Simulation summary

PBEsol, with the gap widened to HSE06's run on BeGeAs2 (I-42d) finished: electronic dielectric constant with a scissor shift to the HSE06 band gap = 11.0, static dielectric constant ε_0 with a scissor correction to the HSE06 gap = 12.1